DFT results

Hf2N (P42/mnm), (110) surface; r²SCAN; work function: 3.6 eV
C₂Ta₂V (C2/m), (20-1) facet, terminated by Ta₂C₂ over V; r²SCAN; work function: 3.9 eV
AuNb₃ (P4/mmm), (110) facet, 4.8 Å film; optB88-vdW; work function: 4.0 eV
Hf2AlB6 (P6/mmm), (10-10) surface, 18.5 Å film; r2SCAN+SOC; work function: 4.3 eV
Hf₂N₃Sc (Immm), (150) facet; GGA-PBEsol; work function: 2.3 eV
rock-salt thorium nitride (Fm-3m), (210) facet; LDA; work function: 2.7 eV [expt.: ThN (Fm-3m): work function = 3.1 eV]
AsSc₅Te₅ (C2/m), (001) facet, terminated by half a layer of Te over Te and Sc; r2SCAN+rVV10; work function: 4.4 eV
B₄MgY (Cmmm), (201) facet; r²SCAN; work function: 3.6 eV
Ni3In2S2 (R-3m), (0001) surface, ending in S over Ni3In; r²SCAN; work function: 5.2 eV
vanadium digermanide (VGe₂) (P6₂22), (11-20) facet, 6.3 Å film; r2SCAN+D3(BJ)-ATM; work function: 4.2 eV
HoInPt (P-62m), (0001) facet, terminated by Pt₂In₃ over Ho₃Pt; r²SCAN; work function: 4.1 eV
Ti2GaAl4Ge (Cmmm), (011) surface; GGA-PBEsol; work function: 4.2 eV